Computed values

r²SCAN+U predicts that K3Sr2PuO6 [#12] has an O 2p orbital occupancy per atom of 5.0 and a centre of gravity of the occupied O 2p states with respect to the top of the valence band of -1.73 eV.
r²SCAN+rVV10 predicts that Na3TlBi2Se6 [#12] has a Tl 6s orbital occupancy per atom of 1.2, a centre of gravity of the occupied Tl 6s states with respect to the top of the valence band of -5.92 eV, a Tl 6p orbital occupancy per atom of 1.5, a Bi 6s orbital occupancy per atom of 2.0, a centre of gravity of the occupied Bi 6s states with respect to the top of the valence band of -9.85 eV and a Bi 6p orbital occupancy per atom of 2.2.
r²SCAN+rVV10 gives C2H10N2O8P2Zn2 [#15] a N 2p orbital occupancy per atom of 4.0, a centre of gravity of the occupied N 2p states with respect to the top of the valence band of -7.01 eV, a H 1s orbital occupancy per atom of 0.5, a centre of gravity of the occupied H 1s states with respect to the top of the valence band of -6.09 eV, a Zn 3d orbital occupancy per atom of 9.9 and a centre of gravity of the occupied Zn 3d states with respect to the top of the valence band of -3.87 eV.
r2SCAN gives La6RhAu2 [#14] an Au 5d orbital occupancy per atom of 9.5 and a mean energy of the filled gold 5d states measured from the Fermi level of -5.09 eV.
r²SCAN+U predicts that TlSrUCl6 [#163] has a Tl 6s orbital occupancy per atom of 2.0, a centre of gravity of the occupied Tl 6s states with respect to the top of the valence band of -5.17 eV, a Tl 6p orbital occupancy per atom of 0.6, a U 6d orbital occupancy per atom of 1.6, a U 5f orbital occupancy per atom of 3.2 and a centre of gravity of the occupied U 5f states with respect to the top of the valence band of -0.06 eV.
r2SCAN predicts that Mn2Co5SiB2 [#127] has a Mn 3d orbital occupancy per atom of 5.6, a mean energy of the filled manganese 3d states measured from the Fermi level of -2.40 eV, a Co 3d orbital occupancy per atom of 7.9, a mean energy of the filled cobalt 3d states measured from the Fermi level of -2.08 eV, a Si 3p orbital occupancy per atom of 3.0 and a mean energy of the filled silicon 3p states measured from the Fermi level of -4.72 eV.
r²SCAN+rVV10 predicts that K3Np2PuTe6 [#12] has a K 3p orbital occupancy per atom of 6.0, a centre of gravity of the occupied K 3p states with respect to the top of the valence band of -14.23 eV, a Np 6d orbital occupancy per atom of 2.0, a Np 5f orbital occupancy per atom of 4.2, a centre of gravity of the occupied Np 5f states with respect to the top of the valence band of -0.73 eV and a Pu 6d orbital occupancy per atom of 2.1.
r2SCAN predicts that Cs2Th(AsO4)2 [I41/amd] has a Cs 5p orbital occupancy per atom of 6.0, a centre of gravity of the occupied Cs 5p states with respect to the top of the valence band of -6.29 eV, a Th 6d orbital occupancy per atom of 1.3, a centre of gravity of the occupied Th 6d states with respect to the top of the valence band of -2.81 eV, a Th 5f orbital occupancy per atom of 0.6 and a centre of gravity of the occupied Th 5f states with respect to the top of the valence band of -1.75 eV.
r2SCAN gives YFeCuSi2 [#119] an Y 4d orbital occupancy per atom of 2.3, a mean energy of the filled yttrium 4d states measured from the Fermi level of -2.79 eV, a Fe 3d orbital occupancy per atom of 6.9, a mean energy of the filled iron 3d states measured from the Fermi level of -2.24 eV, a Cu 3d orbital occupancy per atom of 9.7 and a mean energy of the filled copper 3d states measured from the Fermi level of -3.97 eV.
r2SCAN predicts that Sc2CoNiGa4 [#38] has a Sc 3d orbital occupancy per atom of 1.8, a mean energy of the filled scandium 3d states measured from the Fermi level of -1.98 eV, a Co 3d orbital occupancy per atom of 8.0, a mean energy of the filled cobalt 3d states measured from the Fermi level of -1.37 eV, a Ni 3d orbital occupancy per atom of 8.9 and a mean energy of the filled nickel 3d states measured from the Fermi level of -2.09 eV.
r2SCAN predicts that MgInAlO4 [P4122] has an O 2p orbital occupancy per atom of 5.2 and a centre of gravity of the occupied O 2p states with respect to the top of the valence band of -2.23 eV.
r2SCAN gives NaMgGaF6 [#163] a Ga 4s orbital occupancy per atom of 0.4, a centre of gravity of the occupied Ga 4s states with respect to the top of the valence band of -4.38 eV, a Ga 4p orbital occupancy per atom of 0.5, a centre of gravity of the occupied Ga 4p states with respect to the top of the valence band of -2.58 eV, a F 2p orbital occupancy per atom of 5.7 and a centre of gravity of the occupied F 2p states with respect to the top of the valence band of -1.16 eV.